First-principles data

compound  space group  functional  result
ZrNbW  Imma  r²SCAN  volume of the conventional unit cell 231.4 Å³; number of formula units Z 4
MoPt2-type VNi₂  -  HSE06  unit cell volume 66.01 Å³; number of formula units Z 2
Ge6SnSe8  R-3  rev-vdW-DF2  volume of the unit cell (hexagonal axes, Z = 3) 1161 Å³; volume per atom 25.81 Å³
PtTe  R-3m  r2SCAN+D4  unit cell volume (hexagonal axes) 287.3 Å³; number of formula units Z 6
LaCo2Ga2  I4/mmm  r²SCAN  unit cell volume 178.0 Å³; number of formula units Z 2
tin niobate  C2/c  r²SCAN  unit cell volume 468.9 Å³; number of atoms in the cell 36
PbZnSeTe  R3m  r²SCAN  conventional cell volume (hexagonal axes) 406.5 Å³; number of formula units Z 3
Na2Ag4SeS2  P3m1  r²SCAN  volume of the unit cell (9 atoms) 194.2 Å³
MnFeRu₂  Ama2  r²SCAN  unit cell volume (16 atoms) 210.2 Å³
NaTlTe₂  R-3m  PBEsol+D3  unit cell volume (hexagonal axes) 351.0 Å³; number of atoms in the cell 12
V₃Se₂S₄  P3m1  r2SCAN+rVV10  cell volume V 172.2 Å³; number of atoms in the cell 9
MgZn₃SSe₃  Pm  MACE-MPA-0 (machine-learned potential)  unit cell volume 378.7 Å³; number of formula units Z 2
germanium dioxide  I4₁32  PBE  conventional cell volume (Z = 12) 1165 Å³
VRuCoNiSi₈  Cm  PBEsol  cell volume 331.2 Å³; number of formula units Z 2
HfSSe  C2/m  r2SCAN+rVV10  conventional cell volume (12 atoms) 294.9 Å³; volume per atom 24.57 Å³
InAl₂PAs₂  I-4m2  SevenNet-0 (machine-learned potential)  volume of the unit cell 291.8 Å³; number of atoms in the cell 12; volume per atom 24.32 Å³